Computed values

- Pd₂Al (space group Pnma, orthorhombic): DFT (PBEsol) conventional cell volume 169.7 Å³, number of formula units Z 4
- InGa2As3 (space group I-4m2): MACE-MPA-0+D3(BJ) (machine-learned potential) volume of the unit cell 297.6 Å³, number of atoms in the cell 12, volume per atom 24.80 Å³
- ReMoO₆ (space group P42₁2, tetragonal): r2SCAN meta-GGA unit-cell volume (16 atoms) 213.2 Å³
- MgAg₂Al (space group Fm3̄m, cubic): DFT (PBE) cell volume (16 atoms) 277.1 Å³, volume per atom 17.32 Å³